Simulation summary

Formula  Symmetry  Method  Result
Pd3Te  I-4  r²SCAN  electrons per atom (filled shells, Pd 4d) 9.3; band centre from the Fermi level (filled shells, Pd 4d) -2.81 eV; electrons per atom (filled shells, Te 5s) 1.7; band centre from the Fermi level (filled shells, Te 5s) -12.95 eV; electrons per atom (filled shells, Te 5p) 3.9; band centre from the Fermi level (filled shells, Te 5p) -5.33 eV
intermetallic Pd₈AuBi₂  Imm2  r²SCAN  electrons per atom (filled shells, Pd 4d) 9.4; band centre from the Fermi level (filled shells, Pd 4d) -2.52 eV; electrons per atom (filled shells, Au 5d) 9.7; band centre from the Fermi level (filled shells, Au 5d) -3.70 eV; electrons per atom (filled shells, Bi 6s) 1.7; band centre from the Fermi level (filled shells, Bi 6s) -11.42 eV